Calculated properties

r2SCAN run on BaCa deposited on amorphous HfO2 (remark: a learned potential made the glass; this method failed a lab check: effective work function on HfO₂) finished: effective work function = 3.241 eV
r2SCAN run on Sb3Sc deposited on amorphous HfSiO4 (remark: a learned potential made the glass; this method failed a lab check: effective work function on HfO₂) finished: effective work function = 3.962 eV
r2SCAN run on Ir3Mo deposited on amorphous SiO2 (remark: a learned potential made the glass) finished: effective work function = 4.708 eV, work function of the parted electrode = 4.809 eV, unrelaxed work of separation = 0.969 J/m²
r2SCAN run on Pt3Be deposited on amorphous ZrO2 (remark: a learned potential made the glass; this method failed a lab check: effective work function on HfO₂) finished: effective work function = 4.961 eV
r2SCAN run on crystalline MoTiN2 deposited on amorphous HfSiO4, interfacial oxygen 2 nm⁻² (remark: a learned potential made the glass; this method failed its lab check) finished: effective work function = 4.822 eV
r2SCAN run on Cd3Hf deposited on amorphous HfO2 (remark: a learned potential made the glass; this method failed a lab check: effective work function on HfO₂) finished: effective work function = 3.61 eV
r2SCAN run on crystalline Ru3Pt deposited on amorphous ZrO2, interfacial oxygen 4.5 nm⁻² (remark: a learned potential made the glass; this method failed its lab check) finished: effective work function = 5.336 eV
r2SCAN run on Tc3Pt on amorphous HfO2 (remark: a learned potential made the glass; this method failed a lab check: effective work function on HfO₂) finished: effective work function = 4.315 eV
r2SCAN run on Nb3Au deposited on amorphous HfSiO4 (remark: a learned potential made the glass; this method failed a lab check: effective work function on HfO₂) finished: effective work function = 4.248 eV
r2SCAN run on largely disordered Lu3Ru deposited on amorphous HfO2 (remark: a learned potential made the glass; this method failed its lab check) finished: effective work function = 3.301 eV
r2SCAN run on GaTi deposited on amorphous Al2O3 (remark: a learned potential made the glass; this method failed a lab check: effective work function on HfO₂) finished: effective work function = 4.045 eV
r2SCAN run on Os3Al deposited on amorphous ZrO2 (remark: a learned potential made the glass; this method failed a lab check: effective work function on HfO₂) finished: effective work function = 4.19 eV
r2SCAN run on Ga3Be deposited on amorphous HfO2 (remark: a learned potential made the glass; this method failed a lab check: effective work function on HfO₂) finished: effective work function = 3.674 eV
r2SCAN run on largely disordered Tl on amorphous ZrO2 with 4.5 O/nm² between them (remark: a learned potential made the glass; this method failed its lab check) finished: effective work function = 4.907 eV
r2SCAN run on crystalline MoTiN2 deposited on amorphous HfO2, interfacial oxygen 2 nm⁻² (remark: a learned potential made the glass; this method failed its lab check) finished: effective work function = 4.617 eV
r2SCAN run on Fe3Al deposited on amorphous HfO2 (remark: a learned potential made the glass; this method failed a lab check: effective work function on HfO₂) finished: effective work function = 3.84 eV